DFT results

compound & space group & method & result \\
\hline
FrK$_2$Cu$_3$As$_2$ & R$\bar{3}$m, No. 166 & r2SCAN+rVV10 & electron effective mass for density of states calculations 0.35 mₑ; conduction band effective density of states N$_c$ at 300 K 5.2e+18 cm⁻³; E$_{CB2}$ − E$_{CB1}$ 0.60 eV; m$_h$ 0.99 mₑ; DOS effective mass m*$_{DOS}$ (holes) 2.1 mₑ; hole effective density of states (Nv) at 300 K 7.4e+19 cm⁻³ \\
Pd2Pt3Ga2 & C2/m & r²SCAN & E$_f$ -0.47 eV/atom \\
Sc$_4$Pd$_2$CuIn & R$\bar{3}$m, No. 166 & r²SCAN & ρλ along the worst axis 14.0 ×10⁻¹⁶ Ω m² \\
Sc$_3$ZnAl$_2$ & P4/mmm, No. 123 & LDA & density of electronic states g(E) within roughly 0.2 eV on either side of the Fermi level 0.546 states/eV per atom \\